Q: What does r²SCAN give for the (021) surface of ErFe2Co2B (space group Cmm2)?
A: The E_surf is 2.24 J m-2.

Q: What does HSE06 give for a V_Y center in YZnPO (space group R3̄m)?
A: The acceptor ionization energy (0/-) is 0.02 eV, the E_CBM - E(0/-) is 2.02 eV, the E(-/2-) - E_VBM is 0.09 eV, the E_CBM - E(-/2-) is 1.95 eV, the E(2-/3-) - E_VBM is 0.21 eV and the E_CBM - E(2-/3-) is 1.83 eV.

Task: estimate the r²SCAN result for Ba₃MoN₄ (space group Pbca).
Answer: electron effective mass m_n* (density of states) 1.6 mₑ, N_C (300 K) 5e+19 per cm³, energy difference between the first and second conduction bands 0.00 eV, hole effective mass 9.9 mₑ, m_h* (DOS) 8.8 mₑ and 300 K effective density of valence-band states N_V 6.5e+20 per cm³

Q: What does PET-OMAD-S (machine-learned potential) give for In₂Al₄AsPSb₄ (space group Cm)?
A: The mean atomic volume is 28.1 Å^3/atom.

Q: What does r²SCAN with spin–orbit coupling give for ordered ZrSe₀.₅S₁.₅ (space group C2/m) (remark: The undoped crystal's own electrons and holes change the coefficient by 10 μV/K or more up to 10¹⁹ per cm³ at 900 K, and the second set's often at heavier doping and lower temperature too. Those values hang on the gap, and on giving electrons and holes the same relaxation time. r2SCAN usually makes a gap too narrow. HSE06 gives these bands a gap of 1.26 eV)?
A: The S (undoped, τ ∝ 1/DOS, 900 K) is -123 uV/K.

Task: estimate the HSE06 result for O on C's site in C (space group Fd-3m) (remark: shallow levels aren't counted).
Answer: highest stable q 2 e and lowest stable q -2 e

Q: What does PET-MAD-S 1.6 (machine-learned potential) give for NaInBiH (space group P6₃mc)?
A: The formation energy per atom is -0.21 eV per atom.

Q: What does r²SCAN with HSE06 band edges give for a S_N center in CaCuN (space group P4₂/mmc) (in the growth that favours it most) (remark: further charges may be stable)?
A: The defect formation energy at mid-gap is 2.23 eV.